Computed values

At the DFT (r2SCAN) level, TiMo3N4 in Pm-3m shows a unit-cell volume of 80.64 Å³ and a number of atoms in the cell of 8.

According to optB88-vdW, Sr2SbBr in I41/amd has a unit-cell volume (Z = 4) of 585.1 Å³.

According to DFT (r2SCAN), Ti3Sb in I4/mcm has a unit-cell volume (32 atoms) of 582.1 Å³.

At the DFT (r2SCAN) level, NiScSi₂ in Cmcm shows a unit-cell volume (16 atoms) of 235.4 Å³.

According to DFT (PBEsol), AlGa₂InSbP₃ in Pm has a unit-cell volume of 186.7 Å³ and a number of atoms in the cell of 8.

At the PET-OMat-S (machine-learned potential) level, In4AsSb3 in I222 shows a unit-cell volume of 433.0 Å³, a number of atoms in the cell of 16 and a volume per atom of 27.07 Å³.

At the hybrid DFT (HSE06) level, Ca₂Sr₂S₃O in Imm2 shows a unit-cell volume of 371.2 Å³, a number of formula units Z of 2 and a volume per atom of 23.20 Å³.

At the DFT (PBE) level, AlGaIn₄As₅P in Cm shows a unit-cell volume of 648.0 Å³, a number of formula units Z of 2 and a volume per atom of 27.00 Å³.

At the HSE06+D3(BJ) level, Zn₂CuPdSr₄ in P6̄m2 shows a unit-cell volume (8 atoms) of 252.5 Å³.

At the MACE-MPA-0 (machine-learned potential) level, Zr₅HfN₆ in C2/m shows a unit-cell volume (Z = 2) of 291.5 Å³.

At the r2SCANh level, chalcopyrite GaAgS₂ in I4̄2d shows a unit-cell volume (Z = 4) of 344.0 Å³ and a volume per atom of 21.50 Å³.

At the DFT (r2SCAN) level, Ir₅Ru₄ in I4/mmm shows a unit-cell volume of 250.0 Å³, a number of formula units Z of 2 and a volume per atom of 13.89 Å³.

According to vdW-DF-cx, Co₃CeB₂ in P6/mmm has a unit-cell volume of 64.86 Å³ and a number of formula units Z of 1.

At the rev-vdW-DF2 level, ZrI₂ in R3m shows a unit-cell volume (hexagonal axes, 9 atoms) of 274.8 Å³.

According to DFT-LDA, Ga₂InZnBa in Imm2 has a unit-cell volume of 222.1 Å³, a number of formula units Z of 2 and a volume per atom of 22.21 Å³.

According to MACE-MPA-0 (machine-learned potential), PtIrGeSi in Pmc2₁ has a unit-cell volume (8 atoms) of 124.1 Å³ and a volume per atom of 15.51 Å³.